First-principles data

With DFT (r2SCAN), we obtain for Be$_5$NiTe$_6$ [P4$_2$/mmc, tetragonal] a ρ$_{calc}$ of 5.29 g/cm3, a formation energy with respect to competing phases of 62 meV per atom and a cohesive energy per atom of 3.47 eV per atom.
Calculations on ZnSn2Sb2 [C2] with r2SCAN+rVV10 yield a ρ$_{calc}$ of 5.71 g/cm3, a formation energy with respect to competing phases of 5 meV per atom, a cohesive energy per atom of 2.90 eV per atom and a density of states at the Fermi level of 0.01 per eV per atom.
Calculations on ordered TaTe$_{2.5}$Se$_{1.5}$ [Pm, monoclinic] with DFT (r2SCAN) yield a ρ$_{calc}$ of 7.459 g/cm3, a mean nearest-neighbour (NN) spacing of 2.767 Å, an a-axis lattice constant of 6.320 Å, a b-axis length of 6.731 Å, a lattice parameter c of 6.475 Å and a lattice angle β of the conventional cell of 91.25 degrees.
With r2SCAN+rVV10, we obtain for LiBa$_2$Rh [R3m, rhombohedral] a ρ$_{calc}$ of 4.54 g/cm3, a formation energy with respect to competing phases of 36 meV per atom, a cohesive energy per atom of 3.09 eV per atom and a density of states at the Fermi level of 0.39 per eV per atom.
Measurements on PbV2O6 (Pnma) find a density of 5.88 g/cm³. With hybrid DFT (HSE06), we obtain for PbV$_2$O$_6$ [C222, orthorhombic] a ρ$_{calc}$ of 4.912 g/cm3, a mean nearest-neighbour (NN) spacing of 1.757 Å, an a-axis lattice constant of 8.306 Å, a b-axis length of 12.73 Å, a lattice parameter c of 7.773 Å and an average distance between Pb and its 8 nearest neighbours of 2.750 Å.
With DFT (r2SCAN), we obtain for Ge3MoN4 [Pnc2] a ρ$_{calc}$ of 5.87 g/cm3, a formation energy with respect to competing phases of 26 meV per atom, a cohesive energy per atom of 4.79 eV per atom and a density of states at the Fermi level of 0.07 per eV per atom.
With DFT (r2SCAN), we obtain for Ni$_4$Zn$_3$Ge [I4/mmm, tetragonal] a ρ$_{calc}$ of 8.93 g/cm3, a formation energy with respect to competing phases of 17 meV per atom, a cohesive energy per atom of 3.60 eV per atom and a density of states at the Fermi level of 0.57 per eV per atom.
With DFT (r2SCAN), we obtain for La3ScGe3 [R3c] a ρ$_{calc}$ of 5.93 g/cm3, a formation energy with respect to competing phases of 69 meV per atom, a cohesive energy per atom of 4.82 eV per atom and a density of states at the Fermi level of 0.03 per eV per atom.